{"compound": "Ru7C", "space_group": "P63/mmc", "method": "r²SCAN", "volume of the conventional unit cell [Å³]": 202.1, "number of formula units Z": 2}
{"compound": "GaAlSb2", "space_group": "Pmc21", "method": "r²SCAN", "volume of the conventional unit cell [Å³]": 233.3, "number of formula units Z": 2, "volume per atom [Å³]": 29.16}
{"compound": "CaZn2P2", "space_group": "P-3m1", "method": "optB88-vdW", "volume of the conventional unit cell (Z = 1) [Å³]": 97.56, "volume per atom [Å³]": 19.51}
{"compound": "rhombohedral Ti6NbMoC4", "space_group": "R3m", "method": "SOGGA", "volume of the conventional unit cell (hexagonal axes) [Å³]": 459.5, "number of atoms in the cell": 36}
{"compound": "AgHg2GaSe4", "space_group": "I-42m", "method": "PBE0", "volume of the conventional unit cell [Å³]": 435.3, "number of formula units Z": 2}
{"compound": "monoclinic Zr4Te3Se", "space_group": "Pm", "method": "SevenNet-0 (machine-learned potential)", "volume of the conventional unit cell [Å³]": 192.9, "number of formula units Z": 1}
{"compound": "tetragonal zirconium silicon sulfide (ZrSiS)", "space_group": "P4/nmm", "method": "r2SCAN+rVV10", "volume of the conventional unit cell [Å³]": 101.8, "number of formula units Z": 2, "volume per atom [Å³]": 16.97}
{"compound": "tetragonal BaY2O2", "space_group": "I4/mmm", "method": "LAK", "volume of the conventional unit cell (Z = 2) [Å³]": 301.0}